First-principles data

Compound; Space group; Theory; Result
Al3 In1 Sb4; #215; DFT-PBE; "unit-cell volume (8 atoms) 252.4 Å³; volume per atom 31.55 Å³"
Al8 Co3 Fe4 Ni1; #221; PET-OMat-S (machine-learned potential); "unit-cell volume 187.0 Å³; number of atoms in the cell 16; volume per atom 11.69 Å³"
Ga4 In1 P1 Sb4; #160; optPBE-vdW; "unit-cell volume (hexagonal axes) 893.8 Å³; number of atoms in the cell 30"
CaSrO2; P4/mmm; DFT-PBE; "unit-cell volume 73.14 Å³; number of formula units Z 1"
La1 Se2 U1; #166; DFT-PBE; "unit-cell volume (hexagonal axes) 313.3 Å³; number of formula units Z 3; volume per atom 26.11 Å³"
Mo2 Ni1 Rh1; #123; DFT (LDA); "unit-cell volume 52.92 Å³; number of formula units Z 1"
Hf1 V4; #12; rev-vdW-DF2; "unit-cell volume 150.2 Å³; number of formula units Z 2"
C4 Hf1 Nb4; #87; DFT-r2SCAN; "unit-cell volume 228.8 Å³; number of formula units Z 2"
H1 O1 Y1; #166; AM05; "unit-cell volume (hexagonal axes) 223.2 Å³; number of formula units Z 6"
Cd1 Hg1 S1 Se1; #156; MACE-MPA-0 (machine-learned potential); "unit-cell volume 114.6 Å³; number of formula units Z 1; volume per atom 28.64 Å³"
H10 La4 Sr1; #166; DFT-r2SCAN; "unit-cell volume (hexagonal axes, Z = 3) 693.9 Å³; volume per atom 15.42 Å³"
N1 Sc1 Sn1; #187; DFT-PBEsol; unit-cell volume (Z = 2) 101.6 Å³
NiPtF6; R-3; PET-OMat-S (machine-learned potential); "unit-cell volume (hexagonal axes) 306.1 Å³; number of formula units Z 3; volume per atom 12.75 Å³"
MgAl2O4 spinel; #227; PET-OMat-S (machine-learned potential); "unit-cell volume 545.7 Å³; number of formula units Z 8"
Co5 Pd1; #164; EAM (force field); unit-cell volume (12 atoms) 142.7 Å³
Ge2 Ta1 Zr2; #127; optB88-vdW; "unit-cell volume (10 atoms) 187.0 Å³; volume per atom 18.70 Å³"
rhombohedral GeTe; -; DFT-PBEsol; "unit-cell volume (hexagonal axes) 156.9 Å³; number of atoms in the cell 6; volume per atom 26.14 Å³"
Bi2 O5 Sn1; #36; DFT-r2SCAN; "unit-cell volume 508.1 Å³; number of formula units Z 4"
Bi2 Li1 Na5; #166; r²SCAN+rVV10; "unit-cell volume (hexagonal axes) 628.8 Å³; number of formula units Z 3"
Gd2Co7-type La2Ni7; -; DFT-PBEsol; "unit-cell volume (hexagonal axes, 54 atoms) 772.6 Å³; volume per atom 14.31 Å³"
Ba7 Br48 Ca16 Hg1; #8; r²SCAN0; "unit-cell volume (144 atoms) 5275 Å³; volume per atom 36.63 Å³"
Nb1 Te4 Zr1; #12; r²SCAN+D3(BJ); "unit-cell volume (Z = 2) 342.2 Å³; volume per atom 28.52 Å³"
As1 Cu2 P1 Pb1; #99; DFT-PBEsol; "unit-cell volume 101.4 Å³; number of formula units Z 1"
O4 S1 Zn1; #63; r²SCAN+rVV10; unit-cell volume (Z = 4) 261.1 Å³